Compound & Symmetry & Case & Functional & n(0) (IPA, with SOC) & Static-limit birefringence Δn(0) at the independent-particle level (SOC included) \\
\hline
thallium aluminum fluoride Tl$_2$AlF$_5$ & P4/mmm & gap: HSE06, wavelength: 589, thickness: 500 & r2SCAN with spin-orbit coupling, by independent particles and with the shift to HSE06's gap, at long wavelengths & 1.70 & 0.046 \\